compound	space group	theory	absorption of a small sphere in water (400 to 700 nm) [μm²/μm³]	absorption of a small sphere in water (700 to 1350 nm) [μm²/μm³]
La2AuZn3	Fmmm	r2SCAN	29	4.5
Heusler YPd2Bi	-	r2SCAN	21	4.0
Pd12Sn3Sb	P4/mmm	r2SCAN	13	2.6
ordered NbAs0.5P0.5	Imm2	r2SCAN	11	3.9
ScZr9Al2	P4/mmm	r2SCAN	15	4.0
Ti2NbNi2	P4/mbm	r2SCAN	12	3.8
MgCo4Si6	I-42m	r2SCAN	8.2	6.0
Nb6PtC4	Cmcm	r2SCAN	14	4.6
Nd2MgGe2	P4/mbm	r2SCAN	11	4.3
LaNi2P2	P4/nmm	r2SCAN	16	7.3
CaPd2SbH	Cmcm	r2SCAN	17	12
Y8Si3PTe3	R-3m	r2SCAN+rVV10	16	6.1
Mg4AgAu2	R-3m	r2SCAN	17	2.3
BaAu6Ga2Ge2	P-1	r2SCAN	17	4.9
EuPdCd	Pnma	r2SCAN	24	6.1
Sr2Rh3ZnGa4	P-4m2	r2SCAN	23	5.0
Sc4CuGaO	Cmcm	r2SCAN	17	4.1
Y6Ir5Cu	Immm	r2SCAN	24	4.7
Mg6ZnCrO8	P4/mmm	r2SCAN+U	0.90	13
ordered AgTe0.5S0.5	C2	r2SCAN	35	5.2
Pd5AlTe	P4/mmm	r2SCAN	17	3.2
La8NiIr3Au4	R-3m	r2SCAN	19	4.7
Hf2IrZn	P21/m	r2SCAN	15	4.9
SrLaMg10	Pmmm	r2SCAN	15	3.9
Ba2CaPt7B2	R-3m	r2SCAN	19	4.7
CaAu2Ga5	C2/m	r2SCAN	11	3.4
ScTaFeCo	F-43m	r2SCAN	10	5.3
WNi4Pt	F-43m	r2SCAN	11	2.8
NdMg2Cu9	P63/mmc	r2SCAN	22	2.3
Li8Pr7Ge10	Cmmm	r2SCAN	13	5.6
TiPt3Al2	P-3m1	r2SCAN	20	5.8
PdAu2Ga6	Immm	r2SCAN	12	3.3